With PET-OMAD-S (machine-learned potential), we obtain for the scandium bismuth antimonide Sc₂BiSb in P4/mmm, no. 123 a transverse speed of sound in a polycrystal of 2.289 km/s and an elastic Debye temperature of 258.6 K.

Calculations on Al₂PAs in I4̄2d, no. 122 with LDA yield a transverse speed of sound in a polycrystal of 3.758 km/s and an elastic Debye temperature of 450.3 K.

Calculations on the magnesium zinc selenide MgZnSe₂ in R3̄m, no. 166 (+1% biaxial strain in the (0001) plane) with PBEsol yield a transverse speed of sound in a polycrystal of 2.197 km/s and an elastic Debye temperature of 272.5 K.

Calculations on the cobalt zirconium silicide Co₂ZrSi₂ in Fmmm, no. 69 with PBEsol yield a transverse speed of sound in a polycrystal of 4.199 km/s and an elastic Debye temperature of 588.2 K.